We ran DFT (r2SCAN) on rhombohedral GeVO₂ (0001) (space group R3̄m) (a half layer of Ge termination above O) and found that its electron work function is 4.32 eV.
When triclinic ordered In₀.₂₅Ga₁.₇₅O₃ (space group P1̄) is calculated with DFT (r2SCAN), the mean atoms-in-molecules (AIM) charge on In is 2.00 e, the mean atoms-in-molecules (AIM) charge on Ga is 1.98 e and the mean atoms-in-molecules (AIM) charge on O is -1.32 e.